First-principles data

| compound | space group | method | density ρ [g/cm³] | average nearest-neighbour interatomic distance [Å] | unit cell dimension a [Å] | unit-cell edge length c [Å] | mean distance between the ruthenium site and the 6 closest atoms [Å] |
|---|---|---|---|---|---|---|---|
| RuSF | P3m1 | r²SCAN+rVV10 | 5.546 | 2.233 | 3.391 | 4.573 | 2.247 |